Calculated properties

O6 Pt3 Sr1 in No. 65 was studied in MACE-MPA-0 (machine-learned potential), where its volume of the unit cell (20 atoms) equals 254.6 Å³.
Within r2SCAN, Cr1 F5 Mg1 in No. 15 is found to have a cell volume V (Z = 4) of 331.9 Å³.
ScInS3 in P21/m was studied in r2SCAN+D3(BJ), where its unit cell volume equals 244.4 Å³ and its number of formula units Z equals 2.
Within r2SCAN, KTaSiO5 in Pna21 is found to have a unit cell volume of 938.9 Å³ and a number of atoms in the cell of 64.